First-principles data

Q: What does HSE06 give for Cs2CdV2O6Cl2 (No. 8)?
A: The electronic permittivity is 3.07, the refractive index is 1.75, the birefringence is 0.068, the reflectance below the gap is 0.075 and the electronic polarisability is 26.8 Å³ per formula unit.